At the GGA-PBEsol level, monoclinic CrFeB8 (space group C2/m, No. 12) shows a conventional cell volume of 144.5 Å³ and a number of atoms in the cell of 20.
At the r²SCAN level, monoclinic Fe3Pd5Al (space group C2, No. 5) shows a unit cell volume of 252.4 Å³ and a number of formula units Z of 2.
According to GGA-PBE, Ga3Al5As8 (space group Cm) has a conventional cell volume of 755.9 Å³ and a number of atoms in the cell of 32.
At the r²SCAN level, triclinic Ag4In4S6TeSe (space group P1, No. 1) shows a unit cell volume of 416.3 Å³, a number of formula units Z of 1 and a volume per atom of 26.02 Å³.